Computed values

Compound & Space group & Theory & Result \\
\hline
monoclinic Bi$_2$O$_2$(TeO$_3$) & Cm, No. 8 & r²SCAN+rVV10 & volume of the unit cell (80 atoms) 1322 Å³ \\
tetragonal TaNiPt$_2$ intermetallic & I4/mmm, No. 139 & DFT (r2SCAN) & conventional cell volume 115.8 Å³; number of atoms in the cell 8 \\